First-principles data

| Crystal | Symmetry | System | Theory | Remark | Theoretical band-gap energy [eV] | measured |
|---|---|---|---|---|---|---|
| 3R-CuAlO₂ | - | - | GLLB-SC | - | 3.34 | - |
| Sm(NH2SO3)3·2H2O | P-1 | - | HSE06 hybrid DFT | 4f levels left out | 7.53 | - |
| monoclinic Zr₂HfTiSi₄ (zirconium hafnium titanium silicide) | #6 | superlattice with a 1 + 1 repeat | rev-vdW-DF2 | - | 0.00 | - |
| orthorhombic Sr₂HfO₄ (strontium hafnium oxide) | #61 | - | HSE06 hybrid DFT | - | 5.69 | - |
| trigonal Sb₂AlP₂As | #164 | - | DFT (PBEsol) | - | 0.00 | - |
| tetragonal intermetallic Mo₃Al₄ | #139 | - | r2SCAN+rVV10 | - | 0.00 | - |
| orthorhombic TlCaBrCl₂ | #63 | - | HSE06 hybrid DFT | - | 4.73 | - |
| orthorhombic UTaO₅ (uranium tantalum oxide) | #17 | - | HSE06 hybrid DFT | - | 3.18 | - |
| trigonal ordered Mg₀.₂Hg₀.₈S | #156 | - | HSE06 hybrid DFT | - | 0.74 | - |
| BaMnAlF7 | C2/c | - | HSE06 hybrid DFT | - | 6.09 | - |
| monoclinic Cu₂ZnSiSe₂S₂ | #5 | - | HSE06 hybrid DFT | - | 2.06 | - |
| rhombohedral K₆NpO₆ (potassium neptunium oxide) | #148 | - | r2SCAN meta-GGA | - | 2.24 | - |
| orthorhombic SrIn₂Te₂Se₂ | #66 | - | HSE06 hybrid DFT | - | 2.15 | - |
| cubic intermetallic CaCu₄Cd | #216 | - | rSCAN | - | 0.00 | - |
| C12H12N6O4 | P-1 | - | HSE06 hybrid DFT | - | 4.01 | - |
| C8H20AgBiI5N | P-1 | - | r2SCAN+rVV10 | - | 2.95 | - |
| intermetallic Fe₂Co₃Ni₂ | - | thin film exposing the (100) face, thickness: approx. 8 Å, indexing: ordered cell, substitution: Cu for outermost Fe | HSEsol | - | 0.00 | - |
| orthorhombic YCu₃Si₂ (yttrium copper silicide) | #65 | - | SCAN | - | 0.00 | - |
| rhombohedral Bi2Se3 | R-3m | - | rev-vdW-DF2 | - | 0.18 | band gap 0.27 eV (tetradymite, 298 K) |
| tetragonal TbPd₂Ge₂ (terbium palladium germanide) | #139 | - | r2SCAN meta-GGA | 4f levels left out | 0.00 | - |
| rhombohedral intermetallic Ir₂PtAl₄ | #166 | - | DFT-LDA | - | 0.00 | - |
| cubic CaLaAgGe (calcium lanthanum silver germanide) | #216 | - | r2SCAN meta-GGA | - | 0.00 | - |
| CuAlS₀.₅Se₁.₅ | #122 | random substitutional alloy | HSE06 hybrid DFT | - | 2.46 | - |
| tetragonal intermetallic CaAl₄ | #139 | - | r2SCAN meta-GGA | - | 0.00 | - |